Formula; Space group; Case; Method; E_vac − E_CBM [eV]
Zn2GeSiP4; I-4; (101) surface, ending in Zn over P and Ge, from the bulk band edges; DFT (r2SCAN); 3.53